Sr₃ScZr₂As₆ (space group C2/m) | r²SCAN+rVV10 | ρλ along the worst axis: 68.3 ×10⁻¹⁶ Ω m²
KLiZrTe₃ (space group P2₁/m) | r²SCAN with spin–orbit coupling | spin splitting ΔE_VB: 0.00 meV | valence-band spin-splitting strength α_v: 0.00 eV Å | CB spin splitting: 0.00 meV | linear spin-splitting coefficient of the conduction band: 0.00 eV Å
ZrPd5Au6 (space group Immm) | r2SCAN | first-neighbor distance r(Pd–Au): 2.80 Å | first-neighbor distance r(Zr–Pd): 2.80 Å
VPt₂Al₃ (space group P2₁/m) | r2SCAN | computed band-gap energy: 0.00 eV
Mg₄RhAu₂Ag (space group R3̄m), Ca atom occupying a Mg lattice site (CaMg) (next to 3 Ag, 4 Au, 6 Mg and 1 Rh), 1 out of 16 | PBEsol | ΔE_sub: 0.43 eV
Cu₁₂Au₃Ga (space group P4/mmm) | r2SCAN | ρλ along the worst axis: 9.14 ×10⁻¹⁶ Ω m²
NASICON-type AgZr₂(PO₄)₃ | r2SCAN | K: 117 GPa
Ag₂TiO₃ (space group P6₃/mcm) | r²SCAN+U | total magnetic moment per atom: 0.00 μB per atom
La₃Cu₃Al₈ (space group Immm) | r2SCAN | bandwidth of hyperbolic dispersion: 0.00 eV | ⟨ε_2^inter⟩ (800–2500 nm): 37
cubic Cu (100)/hexagonal NbN (101̄0) interface | r²SCAN+rVV10 | work of separation: 2.39 J/m2 | shortest interatomic distance across the interface: 1.98 Å | contact potential difference: -1.01 eV
ZrVF₆ (space group Fm3̄m), XPS Zr 3d5/2 signal | r²SCAN+U | binding energy relative to the valence band maximum: 183.23 eV
SrScO(AsO4) (space group C2/c) | r2SCAN | phonon free energy at 50 K: 68 meV per atom | phonon free energy at 100 K: 66 meV per atom | phonon free energy at 200 K: 56 meV per atom | phonon free energy at 298 K: 38 meV per atom | phonon free energy at 600 K: -51 meV per atom | phonon free energy at 1000 K: -225 meV per atom